First-principles data

[r2SCAN+rVV10] amorphous Si-Mg-O (cation ratio Si:Mg = 57:43) (remark: a learned potential made the glass): phonon heat capacity Cv(500 K) in the harmonic approximation = 1.01 J/g·K, phonon heat capacity Cv(600 K) in the harmonic approximation = 1.07 J/g·K
[r2SCAN+rVV10] amorphous Sn-Si-W-O (cation ratio Sn:Si:W = 67:25:8) (remark: a learned potential made the glass): phonon heat capacity Cv(100 K) in the harmonic approximation = 0.167 J/g·K, phonon heat capacity Cv(150 K) in the harmonic approximation = 0.249 J/g·K, phonon heat capacity Cv(200 K) in the harmonic approximation = 0.314 J/g·K, phonon heat capacity Cv(250 K) in the harmonic approximation = 0.365 J/g·K, phonon heat capacity Cv(300 K) in the harmonic approximation = 0.404 J/g·K, phonon heat capacity Cv(400 K) in the harmonic approximation = 0.458 J/g·K
[r²SCAN] amorphous zirconium-iron (66.7 at.% Zr and 33.3 at.% Fe) (remark: a learned potential made the glass): phonon heat capacity Cv(100 K) in the harmonic approximation = 0.224 J/g·K, phonon heat capacity Cv(150 K) in the harmonic approximation = 0.267 J/g·K, phonon heat capacity Cv(200 K) in the harmonic approximation = 0.286 J/g·K, phonon heat capacity Cv(250 K) in the harmonic approximation = 0.295 J/g·K, phonon heat capacity Cv(300 K) in the harmonic approximation = 0.301 J/g·K, phonon heat capacity Cv(400 K) in the harmonic approximation = 0.306 J/g·K
[r2SCAN+rVV10] amorphous Al58Si35Ba7 oxynitride with 40% N (remark: a learned potential made the glass): phonon heat capacity Cv(100 K) in the harmonic approximation = 0.202 J/g·K, phonon heat capacity Cv(150 K) in the harmonic approximation = 0.343 J/g·K, phonon heat capacity Cv(200 K) in the harmonic approximation = 0.469 J/g·K, phonon heat capacity Cv(250 K) in the harmonic approximation = 0.574 J/g·K, phonon heat capacity Cv(300 K) in the harmonic approximation = 0.661 J/g·K, phonon heat capacity Cv(400 K) in the harmonic approximation = 0.784 J/g·K
[r2SCAN+rVV10] amorphous Si53Al47 oxynitride with 50% N (remark: a learned potential made the glass): phonon heat capacity Cv(100 K) in the harmonic approximation = 0.201 J/g·K, phonon heat capacity Cv(150 K) in the harmonic approximation = 0.363 J/g·K, phonon heat capacity Cv(200 K) in the harmonic approximation = 0.508 J/g·K, phonon heat capacity Cv(250 K) in the harmonic approximation = 0.632 J/g·K, phonon heat capacity Cv(300 K) in the harmonic approximation = 0.735 J/g·K, phonon heat capacity Cv(400 K) in the harmonic approximation = 0.885 J/g·K
[r2SCAN+rVV10] amorphous Ta42Te58 oxide (remark: a learned potential made the glass): phonon heat capacity Cv(100 K) in the harmonic approximation = 0.155 J/g·K, phonon heat capacity Cv(150 K) in the harmonic approximation = 0.219 J/g·K, phonon heat capacity Cv(200 K) in the harmonic approximation = 0.267 J/g·K, phonon heat capacity Cv(250 K) in the harmonic approximation = 0.303 J/g·K, phonon heat capacity Cv(300 K) in the harmonic approximation = 0.330 J/g·K, phonon heat capacity Cv(400 K) in the harmonic approximation = 0.365 J/g·K
[r²SCAN] amorphous cobalt-niobium-boron (63 at.% Co, 13 at.% Nb and 24 at.% B) (remark: a learned potential made the glass): phonon heat capacity Cv(500 K) in the harmonic approximation = 0.451 J/g·K, phonon heat capacity Cv(600 K) in the harmonic approximation = 0.460 J/g·K
[r2SCAN+rVV10] amorphous Si0.45C0.55:H (20 at.% H, 2.317 g/cc) (remark: a learned potential made the glass): phonon heat capacity Cv(100 K) in the harmonic approximation = 0.173 J/g·K, phonon heat capacity Cv(150 K) in the harmonic approximation = 0.350 J/g·K, phonon heat capacity Cv(200 K) in the harmonic approximation = 0.526 J/g·K, phonon heat capacity Cv(250 K) in the harmonic approximation = 0.684 J/g·K, phonon heat capacity Cv(300 K) in the harmonic approximation = 0.820 J/g·K, phonon heat capacity Cv(400 K) in the harmonic approximation = 1.02 J/g·K
[r²SCAN] amorphous iron-niobium-silicon (65 at.% Fe, 20 at.% Nb and 15 at.% Si) (remark: a learned potential made the glass; some cells are partly ordered): phonon heat capacity Cv(100 K) in the harmonic approximation = 0.222 J/g·K, phonon heat capacity Cv(150 K) in the harmonic approximation = 0.303 J/g·K, phonon heat capacity Cv(200 K) in the harmonic approximation = 0.346 J/g·K, phonon heat capacity Cv(250 K) in the harmonic approximation = 0.370 J/g·K, phonon heat capacity Cv(300 K) in the harmonic approximation = 0.384 J/g·K, phonon heat capacity Cv(400 K) in the harmonic approximation = 0.400 J/g·K
[r2SCAN+rVV10] amorphous IGTO (Sn:In:Ga = 69:22:9) (remark: a learned potential made the glass): phonon heat capacity Cv(500 K) in the harmonic approximation = 0.443 J/g·K, phonon heat capacity Cv(600 K) in the harmonic approximation = 0.458 J/g·K
[r2SCAN+rVV10] amorphous Si58Al33Ca9 oxide (remark: a learned potential made the glass): phonon heat capacity Cv(100 K) in the harmonic approximation = 0.265 J/g·K, phonon heat capacity Cv(150 K) in the harmonic approximation = 0.421 J/g·K, phonon heat capacity Cv(200 K) in the harmonic approximation = 0.552 J/g·K, phonon heat capacity Cv(250 K) in the harmonic approximation = 0.660 J/g·K, phonon heat capacity Cv(300 K) in the harmonic approximation = 0.750 J/g·K, phonon heat capacity Cv(400 K) in the harmonic approximation = 0.882 J/g·K